{"formula": "Bi2NiAlO6", "sg": "R3", "xc": "r²SCAN+U", "rms displacement along one axis at 0 K (Bi) [Å]": 0.030, "rms displacement along one axis at 0 K (Ni) [Å]": 0.038, "rms displacement along one axis at 0 K (Al) [Å]": 0.044, "rms displacement along one axis at 0 K (O) [Å]": 0.056}
{"formula": "Ca5Sb3F", "sg": "I4/mcm", "xc": "r²SCAN+rVV10", "rms displacement along one axis at 0 K (Ca) [Å]": 0.056, "rms displacement along one axis at 0 K (Sb) [Å]": 0.040, "rms displacement along one axis at 0 K (F) [Å]": 0.063}
{"formula": "rock-salt EuTe", "sg": "Fm-3m", "xc": "r²SCAN+rVV10", "rms displacement along one axis at 0 K (Eu) [Å]": 0.039, "rms displacement along one axis at 0 K (Te) [Å]": 0.040}
{"formula": "CdI2-type HfSe2", "xc": "r²SCAN+rVV10", "rms displacement along one axis at 0 K (Hf) [Å]": 0.035, "rms displacement along one axis at 0 K (Se) [Å]": 0.040}
{"formula": "barium niobium oxide (Ba2Nb15O32)", "sg": "R-3, no. 148", "xc": "r2SCAN meta-GGA", "rms displacement along one axis at 0 K (Ba) [Å]": 0.045, "rms displacement along one axis at 0 K (Nb) [Å]": 0.034, "rms displacement along one axis at 0 K (O) [Å]": 0.056}
{"formula": "palladium zirconium fluoride (PdZrF6)", "sg": "R-3, no. 148", "xc": "r2SCAN meta-GGA", "rms displacement along one axis at 0 K (Pd) [Å]": 0.039, "rms displacement along one axis at 0 K (Zr) [Å]": 0.038, "rms displacement along one axis at 0 K (F) [Å]": 0.071}
{"formula": "Li2EuSiO4", "sg": "P3121, no. 152", "xc": "r2SCAN meta-GGA", "rms displacement along one axis at 0 K (Li) [Å]": 0.078, "rms displacement along one axis at 0 K (Eu) [Å]": 0.034, "rms displacement along one axis at 0 K (Si) [Å]": 0.041, "rms displacement along one axis at 0 K (O) [Å]": 0.056}
{"formula": "MgTeO4", "sg": "Cmmm, no. 65", "xc": "r2SCAN meta-GGA", "rms displacement along one axis at 0 K (Mg) [Å]": 0.049, "rms displacement along one axis at 0 K (Te) [Å]": 0.028, "rms displacement along one axis at 0 K (O) [Å]": 0.053}
{"formula": "LaCuSe2", "sg": "P21/c", "xc": "r²SCAN+rVV10", "rms displacement along one axis at 0 K (La) [Å]": 0.040, "rms displacement along one axis at 0 K (Cu) [Å]": 0.054, "rms displacement along one axis at 0 K (Se) [Å]": 0.045}
{"formula": "manganese tantalum tungsten oxide (MnTaWO6)", "sg": "P42nm, no. 102", "xc": "r²SCAN+U", "rms displacement along one axis at 0 K (Mn) [Å]": 0.043, "rms displacement along one axis at 0 K (Ta) [Å]": 0.028, "rms displacement along one axis at 0 K (W) [Å]": 0.027, "rms displacement along one axis at 0 K (O) [Å]": 0.055}
{"formula": "silver zinc nickel fluoride (AgZnNiF6)", "sg": "C2/c, no. 15", "xc": "r²SCAN+U", "rms displacement along one axis at 0 K (Ag) [Å]": 0.038, "rms displacement along one axis at 0 K (Zn) [Å]": 0.044, "rms displacement along one axis at 0 K (Ni) [Å]": 0.042, "rms displacement along one axis at 0 K (F) [Å]": 0.064}
{"formula": "chromium boride (Cr3B2)", "sg": "P4/mbm, no. 127", "xc": "r2SCAN meta-GGA", "rms displacement along one axis at 0 K (Cr) [Å]": 0.036, "rms displacement along one axis at 0 K (B) [Å]": 0.053}
{"formula": "lutetium tungsten oxide (Lu6WO12)", "sg": "R-3, no. 148", "xc": "r2SCAN meta-GGA", "rms displacement along one axis at 0 K (Lu) [Å]": 0.030, "rms displacement along one axis at 0 K (W) [Å]": 0.026, "rms displacement along one axis at 0 K (O) [Å]": 0.054}
{"formula": "Cu3MnSe2S2", "sg": "Cmm2, no. 35", "xc": "r2SCAN meta-GGA", "rms displacement along one axis at 0 K (Cu) [Å]": 0.051, "rms displacement along one axis at 0 K (Mn) [Å]": 0.044, "rms displacement along one axis at 0 K (Se) [Å]": 0.044, "rms displacement along one axis at 0 K (S) [Å]": 0.052}
{"formula": "Ba7Sc(BO3)6", "sg": "R-3, no. 148", "xc": "r2SCAN meta-GGA", "rms displacement along one axis at 0 K (Ba) [Å]": 0.040, "rms displacement along one axis at 0 K (Sc) [Å]": 0.043, "rms displacement along one axis at 0 K (B) [Å]": 0.056, "rms displacement along one axis at 0 K (O) [Å]": 0.065}
{"formula": "lead bismuth telluride (Pb2Bi2Te5)", "sg": "P-3m1, no. 164", "xc": "r²SCAN+rVV10", "rms displacement along one axis at 0 K (Pb) [Å]": 0.042, "rms displacement along one axis at 0 K (Bi) [Å]": 0.039, "rms displacement along one axis at 0 K (Te) [Å]": 0.043}
{"formula": "cesium cadmium arsenide (CsCd4As3)", "sg": "P4/mmm, no. 123", "xc": "r²SCAN+rVV10", "rms displacement along one axis at 0 K (Cs) [Å]": 0.052, "rms displacement along one axis at 0 K (Cd) [Å]": 0.047, "rms displacement along one axis at 0 K (As) [Å]": 0.047}
{"formula": "manganese arsenide (Mn2As)", "sg": "P4/nmm, no. 129", "xc": "r2SCAN meta-GGA", "rms displacement along one axis at 0 K (Mn) [Å]": 0.048, "rms displacement along one axis at 0 K (As) [Å]": 0.041}
{"formula": "rubidium dysprosium zinc telluride (RbDyZnTe3)", "sg": "Cmcm, no. 63", "xc": "r²SCAN+rVV10", "rms displacement along one axis at 0 K (Rb) [Å]": 0.057, "rms displacement along one axis at 0 K (Dy) [Å]": 0.039, "rms displacement along one axis at 0 K (Zn) [Å]": 0.051, "rms displacement along one axis at 0 K (Te) [Å]": 0.041}
{"formula": "gallium sulfide (GaS)", "sg": "C2/m, no. 12", "xc": "r²SCAN+rVV10", "rms displacement along one axis at 0 K (Ga) [Å]": 0.045, "rms displacement along one axis at 0 K (S) [Å]": 0.051}
{"formula": "CuAlSnSe4", "sg": "I-4", "xc": "r²SCAN+rVV10", "rms displacement along one axis at 0 K (Cu) [Å]": 0.054, "rms displacement along one axis at 0 K (Al) [Å]": 0.053, "rms displacement along one axis at 0 K (Sn) [Å]": 0.039, "rms displacement along one axis at 0 K (Se) [Å]": 0.044}
{"formula": "NiSO4", "sg": "Pmn21, no. 31", "xc": "r²SCAN+U", "rms displacement along one axis at 0 K (Ni) [Å]": 0.042, "rms displacement along one axis at 0 K (S) [Å]": 0.039, "rms displacement along one axis at 0 K (O) [Å]": 0.056}
{"formula": "Sr2MgSb2", "sg": "Cmc21", "xc": "r²SCAN+rVV10", "rms displacement along one axis at 0 K (Sr) [Å]": 0.047, "rms displacement along one axis at 0 K (Mg) [Å]": 0.061, "rms displacement along one axis at 0 K (Sb) [Å]": 0.041}
{"formula": "BaSi7N10", "sg": "Pc, no. 7", "xc": "r2SCAN meta-GGA", "rms displacement along one axis at 0 K (Ba) [Å]": 0.043, "rms displacement along one axis at 0 K (Si) [Å]": 0.038, "rms displacement along one axis at 0 K (N) [Å]": 0.051}